When elpasolite Rb2NaCrF6 is calculated with r2SCAN+U, the density is 4.04 g/cm³.

When tetragonal V2CrGe (P42/mmc, #131) is calculated with r2SCAN, the net magnetic moment is 0.0 μB per atom.